{"formula": "BaAgHg", "sg": "P-6m2, #187", "xc": "r2SCAN, harmonic", "ω_upper/ω_lower of the lowest phonon gap (r2SCAN, 1 if none)": 1, "DFT-r2SCAN zero point energy [meV per atom]": 12.8, "S_vib(298 K, r2SCAN) [J/(mol K)]": 164.4}
{"formula": "AlB2-type YB2", "sg": "P6/mmm", "xc": "r²SCAN", "vibrational entropy at 50 K [J/(mol K)]": 1.2, "vibrational entropy at 100 K [J/(mol K)]": 8.4, "vibrational entropy at 200 K [J/(mol K)]": 27.6, "vibrational entropy at 298 K [J/(mol K)]": 46.2, "vibrational entropy at 600 K [J/(mol K)]": 89.7, "vibrational entropy at 1000 K [J/(mol K)]": 126.0}